DFT results

Task: estimate the DFT-r2SCAN result for tetragonal CaBaB4C4 in P4/mbm.
Answer: shear modulus 90 GPa and elastic modulus (E) 221 GPa

Task: estimate the r2SCAN+rVV10 result for the MoTeSe/GaS vdW heterojunction.
Answer: Eb 14.74 meV/Å², interlayer separation 3.518 Å and interface dipole 0.064 eV

Task: estimate the DFT-r2SCAN result for orthorhombic VAl2O5 in Cmcm (remark: the magnetic order is undecided).
Answer: largest site-resolved magnetic moment 0.78 μB, saturation magnetization 0.15 T and energy of the lowest non-ferromagnetic order relative to the ferromagnetic state 1 meV per magnetic atom

Task: estimate the DFT-r2SCAN result for hexagonal Sc4ZnN3 in P6_3/mmc.
Answer: reflectivity (450 nm) 26 %, reflectivity (550 nm) 22 %, reflectivity (633 nm) 25 % and reflectivity (650 nm) 33 %

Q: What does r2SCAN+rVV10 with HSE06 band edges give for the point defect V_Mg in trigonal ordered Mg0.5Zn0.5Se in P3m1?
A: The transition level ε(1−/2−) measured from the VBM is 1.56 eV and the transition level ε(1−/2−) measured down from the CBM is 1.22 eV.

Q: What does DFT-r2SCAN give for Y2IrO6 in P42/mnm?
A: The single-crystal elastic constant C11 is 203 GPa, the single-crystal elastic constant C12 is 155 GPa, the single-crystal elastic constant C13 is 123 GPa, the single-crystal elastic constant C33 is 337 GPa, the single-crystal elastic constant C44 is 51.5 GPa and the single-crystal elastic constant C66 is 143 GPa.

Q: What does DFT-r2SCAN give for tetragonal Ag4PdY5 in P4/mmm?
A: The bulk elastic modulus is 76 GPa.

Task: estimate the DFT-HSE06 result for trigonal dimolybdenum carbide (Mo2C) in P-31m.
Answer: cell volume per atom 12 A^3/atom

Task: estimate the r2SCAN shifted to the HSE06 gap result for rhombohedral Gd2H4S in R-3m.
Answer: static refractive index n(0) 2.62, electronic part of the relative permittivity (εel) 6.85, n(589 nm) 2.99, optical anisotropy Δn in the long-wavelength limit 0.163, 589 nm birefringence 0.434 and threshold energy for direct absorption of 1 per micrometer 2.22 eV

Q: What does r2SCAN+rVV10 give for monoclinic Zr2PdSe6 in C2/m?
A: The cell volume per atom is 24 A^3/atom.

Task: estimate the r2SCAN+U result for tetragonal InCoLiF6 in P4_2nm.
Answer: shear modulus 31.5 GPa, elastic modulus (E) 83.1 GPa, Poisson's ratio 0.32, crystal density 4.54 g/cm^3, bulk modulus (K) 76.5 GPa and universal elastic anisotropy index 1.9

Q: What does DFT-r2SCAN give for trigonal Zn2MgAs2 in P-3m1 (calculated at 300 K)?
A: The frequency ω at which the normalized cumulative κL reaches 50% is 51 cm⁻¹ and the frequency ω at which the normalized cumulative κL reaches 90% is 101 cm⁻¹.

Q: What does r2SCAN+rVV10 give for trigonal PbPtSbO6 in P312?
A: The formation energy from the elements is -1.2 eV atom⁻¹.

Q: What does DFT-r2SCAN give for Y2Os2Ge2B in C2/m?
A: The average net Bader charge per Y atom is 1.76 e, the average net Bader charge per Os atom is -1.16 e, the average net Bader charge per Ge atom is -0.41 e and the average net Bader charge per B atom is -0.38 e.

Q: What does DFT-PBEsol give for tetragonal AuLiBa2O4 in P4/mmm?
A: The direction-averaged hole mass mh (harmonic mean) is 1.205 m₀, the Voigt–Reuss–Hill shear modulus is 39.23 GPa, the E_Hill is 102.4 GPa, the Hill-averaged Poisson ratio is 0.305 and the longitudinal wave velocity of the polycrystalline aggregate is 4.399 km s⁻¹.

Task: estimate the r2SCAN+U result for trigonal PuFePbO6 in P-31c.
Answer: magnitude of the Fe spin magnetic moment with spin-orbit coupling 3.95 μB, magnitude of the Pu spin magnetic moment with spin-orbit coupling 1.09 μB and magnitude of the O spin magnetic moment with spin-orbit coupling 0.08 μB

Q: What does DFT-r2SCAN give for the 119Sn Mössbauer spectrum of Ba3AgSn in P21/m?
A: The Sn Mössbauer shift δ (w.r.t. CaSnO3 or SnO2) is 1.93 mm/s, the Mössbauer quadrupole splitting of tin is 0.50 mm/s, the main component Vzz of the EFG tensor at Sn is -5.86 ×10²¹ V/m² and the asymmetry parameter η of the Sn EFG tensor is 0.47.

Q: What does DFT-r2SCAN give for Ni4ZnIn in C2/m?
A: The Im ε_inter at ħω = 3 eV is 8.3 and the Im ε_inter at ħω = 5 eV is 9.8.

Task: estimate the DFT-r2SCAN result for trigonal Pd2IrSb6 in P-31m.
Answer: ωp 3.51 eV, root mean square (RMS) electron velocity on the Fermi surface 5.32 ×10⁵ m/s, ρ0λ product 22.1 ×10⁻¹⁶ Ω m², smallest intraband plasma frequency 3.28 eV, ωp,max 3.94 eV and resistivity–mean free path product along the best axis 18.4 ×10⁻¹⁶ Ω m²

Task: estimate the r2SCAN and HSE06 result for triclinic AgGeF6 in P-1.
Answer: highest LO frequency of the IR-active modes 716 cm⁻¹

Q: What does r2SCAN+rVV10 give for SrHg2Br6 in C2/m?
A: The cell volume per atom is 32 A^3/atom.

Task: estimate the DFT-r2SCAN result for monoclinic lithium indium diphosphate (LiInP2O7) in P2_1.
Answer: formation energy from the elements -2.4 eV atom⁻¹

Task: estimate the DFT-r2SCAN result for monoclinic Pd2Zr3Si4 in C2/m.
Answer: single-crystal elastic constant C11 209 GPa, single-crystal elastic constant C12 156 GPa, single-crystal elastic constant C13 109 GPa, single-crystal elastic constant C22 245 GPa, single-crystal elastic constant C23 109 GPa and single-crystal elastic constant C33 251 GPa

Task: estimate the DFT-r2SCAN result for rhombohedral InKCl3 in R3 (biaxial ε∥ = +1%, (0001) plane).
Answer: lattice constant a 7.648 Å, unit-cell parameter c 18.81 Å, crystal density 2.721 g/cm^3, avg. NN distance rNN 2.713 Å, minimum first-shell distance around Cl 2.526 Å and largest Cl–ligand distance in the first coordination shell 2.566 Å